DFT results

| Compound | Symmetry | System | Functional | Remark | Result |
|---|---|---|---|---|---|
| BaSiN2 | Cmce | Ba vacancy | r2SCAN with HSE06 band edges | further charges may be stable | N_unpaired (q = -1) 1; N_unpaired (q = -2) 0.00 |
| monoclinic SrNb2O6 | - | native Sr interstitial (Sr_i) | r2SCAN with HSE06 band edges | further charges may be stable | N_unpaired (q = +2) 0.00; N_unpaired (q = +1) 1 |
| BeCdSi2P4 | I-4 | Be on the Si site (BeSi), 2b position, fractional coordinates 0, 0, 0.5 | r2SCAN with HSE06 band edges | further charges may be stable | N_unpaired (q = 0) 0.00; N_unpaired (q = -1) 1; N_unpaired (q = -2) 0.00 |
| LiNbO3-type MgSnO3 | - | missing O atom (VO) | r2SCAN with HSE06 band edges | further charges may be stable | N_unpaired (q = +2) 0.00; N_unpaired (q = +1) 1; N_unpaired (q = 0) 0.00 |
| CaTe2O5 | P21/c | C-on-O substitution (CO), Wyckoff position 4e at (0.48, 0.61, 0.09) | r2SCAN with HSE06 band edges | further charges may be stable | N_unpaired (q = +4) 0.00; N_unpaired (q = +2) 0.00; N_unpaired (q = +1) 1; N_unpaired (q = 0) 0.00; N_unpaired (q = -1) 1; N_unpaired (q = -2) 0.00 |
| Ca3InP3 | Pnma | missing P atom (VP), Wyckoff position 4c at (0.25, 0.25, 0.63) | r2SCAN with HSE06 band edges | further charges may be stable | N_unpaired (q = +3) 0.00; N_unpaired (q = +1) 0.00; N_unpaired (q = 0) 1 |
| HgCd3Te4 | I-42m | interstitial Te | r2SCAN+rVV10 with HSE06 band edges | - | N_unpaired (q = +2) 0.00; N_unpaired (q = +1) 1; N_unpaired (q = 0) 0.00 |
| Ba4Sn3O10 | I4/mmm | Al on Sn's site, site 2a at 0 0 0 | r2SCAN with HSE06 band edges | - | N_unpaired (q = +2) 1; N_unpaired (q = +1) 0.00; N_unpaired (q = 0) 1; N_unpaired (q = -1) 0.00 |
| skutterudite IrP3 | Im-3 | N-on-P substitution (NP) | r2SCAN with HSE06 band edges | - | N_unpaired (q = 0) 0.00; N_unpaired (q = -1) 1; N_unpaired (q = -2) 0.00 |
| Sr3MgPtO6 | R-3c | F-on-O substitution (FO) | r2SCAN with HSE06 band edges | - | N_unpaired (q = +1) 0.00; N_unpaired (q = 0) 1; N_unpaired (q = -1) 0.00 |
| Ba2NdSbO6 | R-3 | N-on-O substitution (NO) | r2SCAN with HSE06 band edges | further charges may be stable | N_unpaired (q = +3) 0.00; N_unpaired (q = +2) 1; N_unpaired (q = 0) 1; N_unpaired (q = -1) 0.00 |
| chalcopyrite AgAlTe2 | - | native Te interstitial (Te_i) | r2SCAN+rVV10 with HSE06 band edges | further charges may be stable | N_unpaired (q = +2) 0.00; N_unpaired (q = +1) 1; N_unpaired (q = 0) 0.00; N_unpaired (q = -2) 0.00 |
| Ge2P2S6 | Pc | As-on-S substitution (AsS), site at 0.2 0.07 0.34, multiplicity 2, Wyckoff letter a | r2SCAN+rVV10 with HSE06 band edges | - | N_unpaired (q = +2) 1; N_unpaired (q = +1) 0.00; N_unpaired (q = 0) 1; N_unpaired (q = -1) 0.00 |
| Zn3BeTe4 | P-43m | native Te interstitial (Te_i) | r2SCAN+rVV10 with HSE06 band edges | - | N_unpaired (q = +1) 1; N_unpaired (q = 0) 0.00; N_unpaired (q = -2) 0.00 |
| wurtzite InAs | P63mc | As on In's site | r2SCAN+rVV10 with HSE06 band edges | further charges may be stable | N_unpaired (q = +2) 0.00; N_unpaired (q = +1) 1 |
| Rb2(OH)Br | P21/m | native Br interstitial (Br_i) | r2SCAN+rVV10 with HSE06 band edges | - | N_unpaired (q = +1) 0.00; N_unpaired (q = 0) 1; N_unpaired (q = -1) 0.00 |
| La6WO12 | R-3 | W on the La site (WLa) | r2SCAN with HSE06 band edges | - | N_unpaired (q = +3) 0.00; N_unpaired (q = +2) 1; N_unpaired (q = 0) 1 |
| BiMg2O2(PO4) | Pnma | missing Bi atom (VBi) | r2SCAN with HSE06 band edges | - | N_unpaired (q = -2) 1; N_unpaired (q = -3) 0.00 |
| Cd2SnSiP4 | I-4 | missing P atom (VP) | r2SCAN with HSE06 band edges | - | N_unpaired (q = +1) 0.00; N_unpaired (q = 0) 1; N_unpaired (q = -1) 0.00 |
| Y(CN2)F | P21/m | missing N atom (VN), Wyckoff position 2e at (0.56, 0.25, 0.78) | r2SCAN with HSE06 band edges | further charges may be stable | N_unpaired (q = +1) 0.00; N_unpaired (q = 0) 1; N_unpaired (q = -1) 2 |
| CdBeS2 | Pna21 | Li-on-Cd substitution (LiCd) | r2SCAN with HSE06 band edges | further charges may be stable | N_unpaired (q = 0) 1; N_unpaired (q = -1) 0.00 |
| ordered Ba0.75Sr0.25O | Cmmm | Sr on the Ba site (SrBa), crystallographic site 4f, (x, y, z) = (0.25, 0.25, 0.5) | r2SCAN with HSE06 band edges | Its formation energy is below zero at every Fermi level, so either the crystal takes up this defect in bulk, or a competing phase that would limit it isn't listed | N_unpaired (q = +1) 1; N_unpaired (q = 0) 0.00 |
| Y(SeO3)F | P21/m | Cr-on-Y substitution (CrY) | r2SCAN with HSE06 band edges | - | N_unpaired (q = +2) 1; N_unpaired (q = +1) 2; N_unpaired (q = 0) 3; N_unpaired (q = -1) 4; N_unpaired (q = -2) 5 |
| theta-Al2O3 | - | Be-on-Al substitution (BeAl), Wyck. 4i, x/a = 0.09, y/b = 0, z/c = 0.3 | r2SCAN with HSE06 band edges | further charges may be stable | N_unpaired (q = 0) 1; N_unpaired (q = -1) 0.00 |